{"formula": "orthorhombic Ba₄CoS₅", "sg": "Pnma", "xc": "DFT (r2SCAN)", "computed Eg (direct) [eV]": 1.29}